Calculated properties

SrLuCuSe3 [Cmcm] was studied in r²SCAN, where its crystallographic density D_x equals 6.54 g/cm^3, its energy relative to the most stable decomposition products equals -31 meV per atom and its cohesive energy per atom equals 4.68 eV per atom.